Formula  Space group  Method  Result
NbS2 (niobium disulfide)  Cmcm, No. 63  r2SCAN+D3(BJ)  conventional cell volume (Z = 4) 229.1 Å³
Y-Sc-Ag compound Y2ScAg  P4/mmm, No. 123  DFT (PBEsol)  unit cell volume 101.2 Å³; number of formula units Z 1
KTcO3  Pm-3m  DFT (r2SCAN)  unit cell volume 58.70 Å³; number of formula units Z 1
rubidium titanium fluoride (Rb2TiF5)  Immm, No. 71  MACE-MPA-0 (machine-learned potential)  unit-cell volume 310.9 Å³; number of formula units Z 2
aluminum rhodium fluoride (AlRhF6)  R-3, No. 148  DFT (PBEsol)  unit cell volume (hexagonal axes, Z = 3) 268.3 Å³
beta-acetonitrile (C2H3N)  Cmc21, No. 36  HSE06+D3  unit-cell volume 241.7 Å³; number of formula units Z 4
Nb-V-Mo compound Nb8V2Mo  C2/m, No. 12  DFT (r2SCAN)  unit cell volume (Z = 2) 372.8 Å³; volume per atom 16.95 Å³
Rb2Na2Sn2Sb2BrCl  P-3m1  HSE06+D3  volume of the unit cell 314.3 Å³; number of formula units Z 1; volume per atom 31.43 Å³
Ta2W4C3N3  P3m1, No. 156  DFT (PBEsol)  unit cell volume (12 atoms) 125.2 Å³
Pd-In-Sn compound PdInSn  F-43m, No. 216  DFT (r2SCAN)  unit cell volume 265.5 Å³; number of atoms in the cell 12
indium gallium vanadium oxide (InGaV2O8)  C2/m, No. 12  PBEsol+U  unit cell volume (24 atoms) 300.2 Å³
K3Sr3P2Sb  P-62m, No. 189  DFT (PBEsol)  unit cell volume (Z = 1) 287.5 Å³
Mg2SeS  R-3m, No. 166  r2SCAN+rVV10  volume of the unit cell (hexagonal axes) 226.3 Å³; number of formula units Z 3
Na6B2Se5S  P1, No. 1  r2SCAN+D3(BJ)  cell volume V 309.5 Å³; number of formula units Z 1
Tl3Co(NO2)6  Fm-3  r2SCAN+U  cell volume (Z = 4) 1229 Å³
Mo-Sn compound Mo5Sn  Cmmm, No. 65  DFT (PBEsol)  unit cell volume (Z = 2) 192.0 Å³; volume per atom 16.00 Å³